DFT results

cubic CuLiS (F-43m, #216) was studied in r²SCAN+D4, where its density equals 4.08 g/cm³ and its energy above competing phases equals 35 meV/atom.
Within r2SCAN, Sc4AgZn2Al (C2) is found to have a density of 4.820 g/cm³, a mean distance to the nearest neighbour of 2.902 Å, a lattice constant a of 8.262 Å, a lattice constant b of 14.31 Å, a lattice constant c of 8.262 Å and a β of the conventional cell of 109.5 °.